Computed values

r²SCAN predicts that LiY2CuSe4 in R-3m has a conventional cell volume (hexagonal axes) of 1110 Å³ and a number of atoms in the cell of 48.
r²SCAN gives hexagonal Fe3Hg2Th in P6/mmm a unit-cell volume (Z = 1) of 113.5 Å³.
rev-vdW-DF2 predicts that monoclinic As5S3SbSe6 in Cm has a unit cell volume of 689.8 Å³ and a number of atoms in the cell of 30.
GGA-PBE predicts that monoclinic AlInN3Sc in Cm has a volume of the conventional unit cell (24 atoms) of 326.1 Å³ and a volume per atom of 13.59 Å³.